Crystal  Space group  Method  Result
Ag<sub>2</sub>Sr  Imma  PBEsol  unit-cell volume (12 atoms) 294.1 Å³
Cl<sub>8</sub>Li<sub>2</sub>PaSr  Cmmm  r²SCAN+rVV10  unit-cell volume (Z = 2) 648.2 Å³
OScTi  P-3m1  r²SCAN  unit-cell volume 81.84 Å³; number of atoms in the cell 6
AgTaO3  C2/m  MACE-MPA-0 (machine-learned potential)  unit-cell volume (Z = 8) 602.1 Å³
InO<sub>3</sub>Sc  C2/m  PBEsol  unit-cell volume 254.2 Å³; number of atoms in the cell 20; volume per atom 12.71 Å³
FePdSb<sub>4</sub>  P2<sub>1</sub>/c  PET-OMat-S (machine-learned potential)  unit-cell volume (12 atoms) 266.8 Å³
B<sub>5</sub>GaP<sub>6</sub>  P31m  PBEsol+D3  unit-cell volume (Z = 1) 152.4 Å³; volume per atom 12.70 Å³
GaIn<sub>5</sub>Sb<sub>6</sub>  Cm  AM05  unit-cell volume (Z = 2) 824.6 Å³